| formula | symmetry | theory | remark | bulk elastic modulus [GPa] |
|---|---|---|---|---|
| Mn3Ni | Pm-3m, no. 221 | r²SCAN | doubtful | 294 |
| Cr2Ge2O7 | C2/m | r2SCAN+U | - | 175 |